Q: What does r²SCAN give for B19 Mg0.5Cd0.5 (MgCd)?
A: The formation energy relative to the convex hull is 0.0 meV/atom, the cohesive energy Ec is 1.50 eV per atom, the total density of states (TDOS) at EF is 0.27 per eV per atom, the γ_bare is 1.26 mJ/(mol K²) and the theoretical density is 5.44 g/cm^3.